Calculated properties

Crystal; Space group; Theory; Result
RhPt7Cu4; P-3m1; DFT-r2SCAN; "partial DOS of Rh 4d states at EF per eV and Rh atom 1.84; partial DOS of Pt 5d states at EF per eV and Pt atom 0.96; partial DOS of Cu 3d states at EF per eV and Cu atom 0.34"
Ag1 Ni1 O4 Pt1; #74; DFT-r2SCAN; "T_Curie 79 K; mean-field transition temperature TMF 100 K; θCW 100 K; total magnon bandwidth W_mag 81 meV"
CaAu4Cd2; I4/mmm; DFT-r2SCAN; "(1/ρ)(dρ/dT) at room temperature 0.34 % per K; 77 K resistivity 3.0 uOhm cm; 8 nm wire resistivity at room temperature along the best of three axes 30 uOhm cm; current-weighted carrier mean free path ℓ (300 K) 13 nm; Drude lifetime τD at room temperature 11 fs; electronic thermal conductivity from the Wiedemann–Franz law at room temperature 54 W m-1 K-1"
Sr2Mg2SeS3; Pmm2; DFT-PBEsol; "average high-frequency dielectric constant 5.252; n_avg (long-wavelength limit, mean over directions) 2.292"